Computed values

[r2SCAN+rVV10] bcc W (100)/wolframite InNbO₄ (010) junction (remark: this method failed a lab check: work of separation): work of interfacial separation = 2.94 J m-2
[r2SCAN+rVV10] Ni(001) on MgCO3(10−14) (calcite structure) (remark: this method failed a lab check: a work of adhesion's change between two substrates): work of separation (WoS) = 0.73 J m-2, work of adhesion (lesser of the work of separation and twice the metal surface energy) = 0.73 J m-2, Young's contact angle = 138 degrees
[r2SCAN+rVV10] TiN(001) on NiSi2(111) (fluorite structure): work of separation (WoS) = 1.54 J m-2, work of adhesion (lesser of the work of separation and twice the metal surface energy) = 1.54 J m-2, Young's contact angle = 98 degrees, interface spacing = 2.13 Å
[r2SCAN+rVV10] fcc Rh (111)/trigonal BaMg₂As₂ (0001) junction (remark: this method failed a lab check: work of separation): work of interfacial separation = 2.06 J m-2
[r2SCAN+rVV10] Fm-3m Cu(100) on Pnma Ca2Ge(001) (remark: this method failed a lab check: work of separation): work of interfacial separation = 1.86 J m-2
[r2SCAN+rVV10] cubic BaSnO₃ (100)/palmierite-type Ba₃V₂O₈ (0001) junction: work of interfacial separation = 0.915 J m-2, shortest nearest-neighbor distance across the interface = 2.11 Å, interface dipole potential step ΔV = 2.38 eV
[r2SCAN+rVV10] tetragonal Sn (101)/cubic LaH₂ (111) junction: work of interfacial separation = 1.48 J m-2, shortest nearest-neighbor distance across the interface = 3.20 Å, junction contact potential = 1.57 eV
[r2SCAN+rVV10] Ag(001) on ZrO2(101) (tetragonal zirconia structure) (remark: this method failed a lab check: a work of adhesion's change between two substrates): work of separation (WoS) = 0.720 J m-2, work of adhesion (lesser of the work of separation and twice the metal surface energy) = 0.722 J m-2, Young's contact angle = 116 degrees; vs measured: Ag on ZrO2: work of adhesion 0.43 J/m² (liquid metal)
[r2SCAN+rVV10] Ag(001) on TiAl-ended Ti3AlN(001) (antiperovskite structure): work of separation (WoS) = 2.40 J m-2, work of adhesion (lesser of the work of separation and twice the metal surface energy) = 2.40 J m-2, Young's contact angle = 31 degrees, interface spacing = 2.26 Å
[r2SCAN+rVV10] Au (001) in contact with CrB-structured VB (101): work of separation (WoS) = 2.89 J m-2, work of adhesion (lesser of the work of separation and twice the metal surface energy) = 2.79 J m-2, Young's contact angle = 0 degrees, interface spacing = 1.76 Å
[r2SCAN+rVV10] TiN (001) in contact with wurtzite-structured ZnO (112̄0) (remark: this method failed a lab check: a work of adhesion's change between two substrates): work of separation (WoS) = 1.31 J m-2, work of adhesion (lesser of the work of separation and twice the metal surface energy) = 1.31 J m-2, Young's contact angle = 106 degrees
[r2SCAN+rVV10] tetragonal YB₄ (100)/bcc W (110) junction, lattice match 2: work of interfacial separation = 3.13 J m-2, shortest nearest-neighbor distance across the interface = 2.32 Å, junction contact potential = -1.21 eV